First-principles data

NiO (space group Fm-3m); harmonic phonons (r2SCAN+U, with PBE+U's Born charges); high-to-low edge ratio of the lowest vibrational band gap in r2SCAN with a Hubbard U correction (1 if no gap exists) 1.03; zero-point energy (r2SCAN+U) 60.5 meV/atom; vibrational contribution to the entropy at T = 298 K from r2SCAN with a Hubbard U correction 37.0 J/(mol K); phonon heat capacity at 298 K in the harmonic approximation (r2SCAN+U) 40.2 J/(mol K); vs experiment: standard entropy = 38 J/(mol K) (cubic, 298 K), heat capacity = 10.6 cal/(mol K) (298 K)
Al4SbP3 (space group P-43m); DFT (PBEsol); mean linear expansion coefficient α at 300 K 3.366 ×10⁻⁶ K⁻¹; Gruneisen gamma at 300 K 0.487; constant-pressure heat capacity (Cp) at 300 K 170.96 J/(mol K); S(298.15 K) 195.44 J/(mol K)